First-principles data

| formula | symmetry | theory | remark | result |
|---|---|---|---|---|
| Cl₂FGa | P-1 | r²SCAN+rVV10 | - | volume of the conventional unit cell (Z = 8) 694.7 Å³ |
| CdPbS2 | R3m | PET-OMAD-S (machine-learned potential) | - | volume of the unit cell (hexagonal axes) 349.9 Å³; number of atoms in the cell 12 |
| Cs2KPaSe4 | P2/m | r²SCAN+rVV10 | - | unit cell volume (8 atoms) 284.2 Å³ |
| LiBa4Pu3O12 | C2/m | r²SCAN+U | - | unit cell volume (Z = 2) 647.2 Å³ |
| C₆MoTa₃Ti₄ | P1 | r²SCAN | - | unit cell volume (14 atoms) 166.6 Å³ |
| OSc₂Zr | Cmmm | MACE-MPA-0 (machine-learned potential) | - | unit cell volume 139.8 Å³; number of atoms in the cell 8; volume per atom 17.48 Å³ |
| Al₆Sr₂Zn | C2/m | r²SCAN+SOC | - | unit cell volume (18 atoms) 388.9 Å³ |
| cubic Laves phase Pt₂Sr | - | MACE-MPA-0 (machine-learned potential) | - | conventional cell volume (Z = 8) 489.4 Å³ |
| CdHg2Zn2S5 | R3m | PBEsol | - | unit cell volume (hexagonal axes) 679.3 Å³; number of formula units Z 3 |
| Ge₃OSe₅ | P1 | r²SCAN | - | unit-cell volume (9 atoms) 229.7 Å³ |
| BaO₆SrTa₂ | P4/mmm | PBE | - | unit cell volume 137.0 Å³; number of formula units Z 1 |
| GaNb₆Zr₃ | P4/mmm | PBE | - | unit cell volume (Z = 1) 192.9 Å³ |
| B₂In₂PSb₃ | P-4m2 | PET-OMat-S (machine-learned potential) | - | volume of the conventional unit cell 194.0 Å³; number of atoms in the cell 8 |
| chalcopyrite cadmium silicon phosphide | - | LAK | - | unit-cell volume 350.6 Å³; number of atoms in the cell 16 |
| BaAl2Se4 | I422 | r²SCAN | - | volume of the conventional unit cell (14 atoms) 408.2 Å³ |
| BiLaPdS₅ | Pmc2₁ | r²SCAN+rVV10 | - | unit cell volume (16 atoms) 335.8 Å³; volume per atom 20.99 Å³ |
| C15 TaCo2 | Fd-3m | vdW-DF3-opt2 | - | unit cell volume (24 atoms) 297.6 Å³ |
| Hg₂SeTe | R3m | PBEsol | - | volume of the conventional unit cell (hexagonal axes) 379.7 Å³; number of atoms in the cell 12; volume per atom 31.64 Å³ |
| Br₂Cl₄Cs₂Te | I4/mmm | PET-MAD-S 1.6 (machine-learned potential) | - | unit cell volume (Z = 2) 616.0 Å³ |
| Ba₂O₄Ta | Pnma | r²SCAN | - | volume of the unit cell 542.1 Å³; number of formula units Z 4; volume per atom 19.36 Å³ |
| CdMg₃O₄ | P-4m2 | HSEsol+SOC | - | cell volume V (8 atoms) 100.7 Å³; volume per atom 12.59 Å³ |
| Si4CGe3 | Cm | LDA | - | cell volume (Z = 2) 280.8 Å³ |
| NaFeI4 | I-4 | r²SCAN | not the ground state | unit cell volume 551.6 Å³; number of atoms in the cell 12; volume per atom 45.97 Å³ |
| Cs2RbIrCl6 | Fm-3m | vdW-DF-cx | - | conventional cell volume 1204 Å³; number of atoms in the cell 40 |